{"compound": "Bi₁₀Se₃", "space_group": "R3̄m", "system": "neutral v_{Bi} center, Bi-rich", "method": "r²SCAN+rVV10", "defect formation energy [eV]": 0.42}
{"compound": "InBaGe", "space_group": "P3m1", "system": "neutral Cᵢ center, 27-atom cell, μ_i = μ_i(pure element)", "method": "vdW-DF3-opt1", "remark": "doubtful: it includes the strain energy of another functional's geometry", "defect formation energy [eV]": 2.75}
{"compound": "W2GaSi3", "space_group": "P4mm", "system": "neutral Si vacancy (next to 4 Ga, 1 Si and 5 W), 24-atom cell, from the pure elements", "method": "PET-MAD-S 1.6 (machine-learned potential)", "defect formation energy [eV]": 2.81}
{"compound": "Zr₆C₃N₂", "space_group": "C2/m", "system": "neutral v_{N} center, 33-atom cell, μ_i = μ_i(pure element)", "method": "LDA", "remark": "doubtful: it includes the strain energy of another functional's geometry", "defect formation energy [eV]": 4.53}
{"compound": "AuMgSb", "space_group": "I4̄m2", "system": "neutral v_{Mg} center, (001) biaxial strain ε = -2%, 24-atom cell, relative to the pure elements", "method": "HSE06", "remark": "doubtful: it includes the strain energy of another functional's geometry", "defect formation energy [eV]": 0.80}
{"compound": "ZnRh₂Mo", "space_group": "P4/mmm", "system": "neutral Rh_{Zn} center, 32-atom cell, μ_i = μ_i(pure element)", "method": "PBEsol", "defect formation energy [eV]": 1.69}
{"compound": "Hf5Si4", "space_group": "P-31m", "system": "neutral Si vacancy (8-fold site), 54-atom cell, Si-rich", "method": "SevenNet-l3i5 (machine-learned potential)", "defect formation energy [eV]": 0.31}
{"compound": "FePd8", "space_group": "I4/mmm", "system": "neutral Fe vacancy, Fe-rich", "method": "r²SCAN", "defect formation energy [eV]": 2.17}
{"compound": "ordered Sc₇Hf₀.₅Ti₀.₅", "space_group": "Amm2", "system": "neutral v_{Sc} center (site 7 of 7), 32-atom cell, μ_i = μ_i(pure element)", "method": "HSE06", "remark": "doubtful: it includes the strain energy of another functional's geometry", "defect formation energy [eV]": 2.26}
{"compound": "Nb6AlGa", "space_group": "Pm-3", "system": "neutral Nb-on-Ga antisite, 32-atom cell, from the pure elements", "method": "PBEsol", "defect formation energy [eV]": 0.39}
{"compound": "Sc6As3SeS2", "space_group": "C2/m", "system": "neutral Sc-on-As antisite (site 2 of 2), 36-atom cell, from the pure elements", "method": "HSE06", "remark": "doubtful: it includes the strain energy of another functional's geometry", "defect formation energy [eV]": 6.05}
{"compound": "Cu₂Au₁₀Ca", "space_group": "P1̄", "system": "neutral v_{Cu} center, 26-atom cell, μ_i = μ_i(pure element)", "method": "LDA", "remark": "doubtful: it includes the strain energy of another functional's geometry", "defect formation energy [eV]": 1.66}